Simulation summary

At the r2SCAN level, monoclinic Ba(OH)₂ [No. 14] shows an elastic constant C46 of -2.8 GPa.